Simulation summary

- Al2AuCuSe4 (No. 121): r²SCAN mean Bader charge (Cu) 0.43 e, mean Bader charge (Au) 0.01 e, mean Bader charge (Al) 2.20 e, mean Bader charge (Se) -1.21 e
- Mg4CuAu2 (R-3m): r²SCAN mean Bader charge (Mg) 1.56 e, mean Bader charge (Cu) -0.89 e, mean Bader charge (Au) -2.67 e
- Mg3Rh4Bi (R-3m): r²SCAN mean Bader charge (Mg) 1.59 e, mean Bader charge (Rh) -1.29 e, mean Bader charge (Bi) 0.36 e
- SnHg2F6 (No. 2): r2SCAN+rVV10 mean Bader charge (Hg) 0.81 e, mean Bader charge (Sn) 2.83 e, mean Bader charge (F) -0.74 e
- GaPd2Sr2 (No. 43): r²SCAN mean Bader charge (Sr) 1.30 e, mean Bader charge (Pd) -1.14 e, mean Bader charge (Ga) -0.32 e
- AlTiPt2 (No. 12): r²SCAN mean Bader charge (Pt) -1.78 e, mean Bader charge (Ti) 1.46 e, mean Bader charge (Al) 2.10 e
- Hf2Rh2BiSb (Pm): r²SCAN mean Bader charge (Hf) 1.69 e, mean Bader charge (Rh) -1.39 e, mean Bader charge (Bi) -0.30 e, mean Bader charge (Sb) -0.30 e
- C9H12O8Zn (P-1): r2SCAN+rVV10 mean Bader charge (Zn) 1.43 e, mean Bader charge (H) 0.36 e, mean Bader charge (C) 0.48 e, mean Bader charge (O) -1.25 e
- NaK2AsO4 (No. 11): r²SCAN mean Bader charge (K) 0.86 e, mean Bader charge (Na) 0.88 e, mean Bader charge (As) 2.75 e, mean Bader charge (O) -1.34 e
- Am5Ta2O12 (C2/m): r²SCAN mean Bader charge (Am) 2.01 e, mean Bader charge (Ta) 2.93 e, mean Bader charge (O) -1.33 e
- La3Si4 (Cmcm): r²SCAN mean Bader charge (La) 1.33 e, mean Bader charge (Si) -1.00 e
- Cd2RhLi (No. 225): r²SCAN mean Bader charge (Li) 0.86 e, mean Bader charge (Rh) -0.83 e, mean Bader charge (Cd) -0.01 e
- 4Ha-TaSe2: r2SCAN+rVV10 mean Bader charge (Ta) 1.64 e, mean Bader charge (Se) -0.82 e
- ordered TiGe0.5Si0.5 (No. 11): r²SCAN mean Bader charge (Ti) 1.26 e, mean Bader charge (Ge) -1.20 e, mean Bader charge (Si) -1.31 e
- C8H15NO6 (No. 4): r2SCAN+rVV10 mean Bader charge (C) 0.68 e, mean Bader charge (H) 0.20 e, mean Bader charge (O) -1.19 e, mean Bader charge (N) -1.31 e
- Li2PaCl6 (P42/mnm): r²SCAN mean Bader charge (Li) 0.92 e, mean Bader charge (Pa) 2.52 e, mean Bader charge (Cl) -0.73 e
- pyrochlore Mn2Tm2O7: r2SCAN+U mean Bader charge (Tm) 2.23 e, mean Bader charge (Mn) 2.04 e, mean Bader charge (O) -1.22 e
- GaAgCu2Sc4 (No. 166): r²SCAN mean Bader charge (Sc) 1.50 e, mean Bader charge (Cu) -1.36 e, mean Bader charge (Ag) -1.63 e, mean Bader charge (Ga) -1.65 e
- Rb3NaPb4 (Cmcm): r²SCAN mean Bader charge (Rb) 0.73 e, mean Bader charge (Na) 0.77 e, mean Bader charge (Pb) -0.74 e
- Al4Ga2Sr3 (No. 12): r²SCAN mean Bader charge (Sr) 1.30 e, mean Bader charge (Ga) -1.55 e, mean Bader charge (Al) -0.20 e
- L21 GaTiRu2: r²SCAN mean Bader charge (Ru) -0.88 e, mean Bader charge (Ti) 1.46 e, mean Bader charge (Ga) 0.30 e
- NaLiSnO3 (C2/m): r²SCAN mean Bader charge (Na) 0.87 e, mean Bader charge (Li) 0.91 e, mean Bader charge (Sn) 2.49 e, mean Bader charge (O) -1.42 e
- Li9NS3 (No. 221): r²SCAN mean Bader charge (Li) 0.87 e, mean Bader charge (N) -2.47 e, mean Bader charge (S) -1.78 e
- Ni4Ca3As4 (No. 47): r²SCAN mean Bader charge (Ca) 1.41 e, mean Bader charge (Ni) -0.20 e, mean Bader charge (As) -0.85 e
- Al2Cu3Pd (No. 70): r²SCAN mean Bader charge (Pd) -1.76 e, mean Bader charge (Cu) -0.49 e, mean Bader charge (Al) 1.61 e
- Sc2Rh12Si7 (P-3): r²SCAN mean Bader charge (Sc) 1.71 e, mean Bader charge (Rh) -0.80 e, mean Bader charge (Si) 0.88 e
- RhPd2Te6 (No. 12): r2SCAN+rVV10 mean Bader charge (Pd) -0.17 e, mean Bader charge (Rh) -0.20 e, mean Bader charge (Te) 0.09 e
- Ni6Ca5Ge6 (No. 229): r²SCAN mean Bader charge (Ca) 1.36 e, mean Bader charge (Ni) -0.39 e, mean Bader charge (Ge) -0.74 e
- Cu3IrY3 (No. 12): r²SCAN mean Bader charge (Y) 1.59 e, mean Bader charge (Ir) -1.75 e, mean Bader charge (Cu) -1.00 e
- IrSrO3 (No. 2): r²SCAN mean Bader charge (Sr) 1.64 e, mean Bader charge (Ir) 1.70 e, mean Bader charge (O) -1.11 e
- Pb7PoBr12 (No. 148): r2SCAN+rVV10 mean Bader charge (Pb) 1.13 e, mean Bader charge (Po) -0.69 e, mean Bader charge (Br) -0.60 e
- SnPtGdLi (No. 216): r²SCAN mean Bader charge (Li) 0.85 e, mean Bader charge (Gd) 1.44 e, mean Bader charge (Pt) -1.83 e, mean Bader charge (Sn) -0.46 e